Calculated properties

InAgPdY in F-43m was studied in r2SCAN, where its L* equals 78, its CIELAB a* equals 5, its CIELAB b* equals 31 and its CIELAB chroma equals 31. Within r2SCAN, RhMn2V in P4/mmm is found to have an interband part of Im ε(ω) at a photon energy of 0.5 eV of 17, an interband part of Im ε(ω) at a photon energy of 0.75 eV of 31, an interband part of Im ε(ω) at a photon energy of 1 eV of 26, an interband part of Im ε(ω) at a photon energy of 1.25 eV of 21, an interband part of Im ε(ω) at a photon energy of 1.5 eV of 18 and an interband part of Im ε(ω) at a photon energy of 2 eV of 18.